First-principles data

Y5Al2Sb2 (Cmce) / r2SCAN+rVV10 / plasma frequency 1.28 eV / rms Fermi velocity 2.09 ×10⁵ m/s / resistivity times mean free path 69.4 ×10⁻¹⁶ Ω m² / lowest plasma frequency 1.04 eV / highest plasma frequency 1.48 eV / resistivity times mean free path along best axis 52.0 ×10⁻¹⁶ Ω m²
AlIn4Y5 (P4/mmm, tetragonal) / r2SCAN meta-GGA / plasma frequency 3.41 eV / rms Fermi velocity 5.10 ×10⁵ m/s / resistivity times mean free path 26.0 ×10⁻¹⁶ Ω m² / lowest plasma frequency 2.79 eV / highest plasma frequency 3.68 eV / resistivity times mean free path along best axis 22.4 ×10⁻¹⁶ Ω m²
GaNiRuZn (Pmmm, orthorhombic) / r2SCAN meta-GGA / plasma frequency 4.97 eV / rms Fermi velocity 5.68 ×10⁵ m/s / resistivity times mean free path 12.0 ×10⁻¹⁶ Ω m² / lowest plasma frequency 4.00 eV / highest plasma frequency 5.65 eV / resistivity times mean free path along best axis 9.95 ×10⁻¹⁶ Ω m²
As3AuIr4La2 (P-4m2, tetragonal) / r2SCAN meta-GGA / plasma frequency 3.02 eV / rms Fermi velocity 4.83 ×10⁵ m/s / resistivity times mean free path 26.6 ×10⁻¹⁶ Ω m² / lowest plasma frequency 2.31 eV / highest plasma frequency 3.31 eV / resistivity times mean free path along best axis 21.8 ×10⁻¹⁶ Ω m²